Formula & Symmetry & Method & Result \\
\hline
K2HgCdF6 & No. 14 & r²SCAN & occupation n_3p per K atom 6.0; occupied K 3p band centre relative to the VBM -10.76 eV; occupation n_5d per Hg atom 9.9; occupied Hg 5d band centre relative to the VBM -3.94 eV; occupation n_4d per Cd atom 9.9; occupied Cd 4d band centre relative to the VBM -5.53 eV \\
gadolinium gallium garnet (Gd3Ga5O12) & - & r²SCAN & maximum spin moment within an atomic sphere 6.88 μ_B; energy by which the best altermagnetic configuration is favored over the best non-altermagnetic one 0.0 meV per magnetic atom \\